Simulation summary

* Rb2SrP2O7 in No. 15: r2SCAN vibrational free energy at 50 K 76 meV per atom, vibrational free energy at 100 K 73 meV per atom, vibrational free energy at 200 K 59 meV per atom, vibrational free energy at 298 K 37 meV per atom, vibrational free energy at 600 K -62 meV per atom, vibrational free energy at 1000 K -247 meV per atom
* SnSeS in No. 186: r²SCAN+rVV10 vibrational free energy at 50 K 31 meV per atom, vibrational free energy at 100 K 27 meV per atom, vibrational free energy at 200 K 7 meV per atom, vibrational free energy at 298 K -23 meV per atom, vibrational free energy at 600 K -159 meV per atom, vibrational free energy at 1000 K -398 meV per atom
* BaPd in No. 63: r2SCAN vibrational free energy at 50 K 11 meV per atom, vibrational free energy at 100 K 1 meV per atom, vibrational free energy at 200 K -36 meV per atom, vibrational free energy at 298 K -84 meV per atom, vibrational free energy at 600 K -279 meV per atom, vibrational free energy at 1000 K -597 meV per atom
* BaNi12B6 in No. 166: r2SCAN vibrational free energy at 50 K 56 meV per atom, vibrational free energy at 100 K 54 meV per atom, vibrational free energy at 200 K 44 meV per atom, vibrational free energy at 298 K 25 meV per atom, vibrational free energy at 600 K -70 meV per atom, vibrational free energy at 1000 K -254 meV per atom
* SrGa2Se4 in No. 66: r²SCAN+rVV10 vibrational free energy at 50 K 27 meV per atom, vibrational free energy at 100 K 21 meV per atom, vibrational free energy at 200 K -1 meV per atom, vibrational free energy at 298 K -35 meV per atom, vibrational free energy at 600 K -182 meV per atom, vibrational free energy at 1000 K -437 meV per atom
* B2 ScRh in Pm-3m: r2SCAN vibrational free energy at 50 K 33 meV per atom, vibrational free energy at 100 K 30 meV per atom, vibrational free energy at 200 K 13 meV per atom, vibrational free energy at 298 K -14 meV per atom, vibrational free energy at 600 K -140 meV per atom, vibrational free energy at 1000 K -368 meV per atom
* Rb2Zn(H2P2O7)2·2H2O in No. 2: r2SCAN vibrational free energy at 50 K 142 meV per atom, vibrational free energy at 100 K 140 meV per atom, vibrational free energy at 200 K 131 meV per atom, vibrational free energy at 298 K 117 meV per atom, vibrational free energy at 600 K 46 meV per atom, vibrational free energy at 1000 K -93 meV per atom
* Mn3Al9Si in No. 194: r2SCAN vibrational free energy at 50 K 48 meV per atom, vibrational free energy at 100 K 47 meV per atom, vibrational free energy at 200 K 37 meV per atom, vibrational free energy at 298 K 19 meV per atom, vibrational free energy at 600 K -79 meV per atom, vibrational free energy at 1000 K -266 meV per atom
* Pt3Cd in No. 65: r2SCAN vibrational free energy at 50 K 21 meV per atom, vibrational free energy at 100 K 15 meV per atom, vibrational free energy at 200 K -10 meV per atom, vibrational free energy at 298 K -48 meV per atom, vibrational free energy at 600 K -206 meV per atom, vibrational free energy at 1000 K -477 meV per atom
* Th3P4-type Th3As4: r²SCAN+rVV10 vibrational free energy at 50 K 24 meV per atom, vibrational free energy at 100 K 19 meV per atom, vibrational free energy at 200 K -5 meV per atom, vibrational free energy at 298 K -39 meV per atom, vibrational free energy at 600 K -190 meV per atom, vibrational free energy at 1000 K -449 meV per atom
* BaMn2V2O8 in I41/acd: r²SCAN+U vibrational free energy at 50 K 66 meV per atom, vibrational free energy at 100 K 64 meV per atom, vibrational free energy at 200 K 54 meV per atom, vibrational free energy at 298 K 35 meV per atom, vibrational free energy at 600 K -57 meV per atom, vibrational free energy at 1000 K -234 meV per atom
* spinel ZnFe2O4: r²SCAN+U vibrational free energy at 50 K 65 meV per atom, vibrational free energy at 100 K 64 meV per atom, vibrational free energy at 200 K 56 meV per atom, vibrational free energy at 298 K 41 meV per atom, vibrational free energy at 600 K -41 meV per atom, vibrational free energy at 1000 K -207 meV per atom
* Zn2VO4 in No. 12: r²SCAN+U vibrational free energy at 50 K 64 meV per atom, vibrational free energy at 100 K 62 meV per atom, vibrational free energy at 200 K 52 meV per atom, vibrational free energy at 298 K 34 meV per atom, vibrational free energy at 600 K -56 meV per atom, vibrational free energy at 1000 K -231 meV per atom
* tau-MnAl in P4/mmm: r2SCAN vibrational free energy at 50 K 45 meV per atom, vibrational free energy at 100 K 43 meV per atom, vibrational free energy at 200 K 33 meV per atom, vibrational free energy at 298 K 12 meV per atom, vibrational free energy at 600 K -91 meV per atom, vibrational free energy at 1000 K -285 meV per atom
* Nb2RuPtSn2 in No. 122: r2SCAN vibrational free energy at 50 K 31 meV per atom, vibrational free energy at 100 K 28 meV per atom, vibrational free energy at 200 K 10 meV per atom, vibrational free energy at 298 K -19 meV per atom, vibrational free energy at 600 K -150 meV per atom, vibrational free energy at 1000 K -384 meV per atom
* LiGaI3 in No. 11: r²SCAN+rVV10 vibrational free energy at 50 K 19 meV per atom, vibrational free energy at 100 K 11 meV per atom, vibrational free energy at 200 K -20 meV per atom, vibrational free energy at 298 K -63 meV per atom, vibrational free energy at 600 K -237 meV per atom, vibrational free energy at 1000 K -527 meV per atom